When AlIr₄Ta₃ (P4/mmm) is calculated with r2SCAN, the second-highest principal plasma energy divided by the highest is 1, the solar absorption efficiency of a flat surface is 47 %, the T_vis (daylight, 200 nm thick film) is 0.00 %, the plasmonic quality factor −ε1/ε2 at 555 nm is 0.00, the reflectance R at λ = 555 nm is 51 % and the absolute reflectance anisotropy between polarizations at 555 nm is 4 points.
We ran r2SCAN on Ga₃Li (P4₂/mnm) and found that its second-highest principal plasma energy divided by the highest is 0.99, its solar absorption efficiency of a flat surface is 16 %, its T_vis (daylight, 10 nm thick film) is 14 %, its plasmonic quality factor −ε1/ε2 at 532 nm is 1.49, its reflectance R at λ = 532 nm is 81 % and its absolute reflectance anisotropy between polarizations at 532 nm is 8 points.
When Zr₅Ge₄ (P4₁2₁2) is calculated with r2SCAN, the second-highest principal plasma energy divided by the highest is 1, the solar absorption efficiency of a flat surface is 49 %, the T_vis (daylight, 10 nm thick film) is 26 %, the plasmonic quality factor −ε1/ε2 at 633 nm is 0.00, the reflectance R at λ = 633 nm is 48 % and the absolute reflectance anisotropy between polarizations at 633 nm is 2 points.
We ran r²SCAN+D4 on Y2NH2 (P-3m1) and found that its second-highest principal plasma energy divided by the highest is 0.85 and its solar absorption efficiency of a flat surface is 67 %.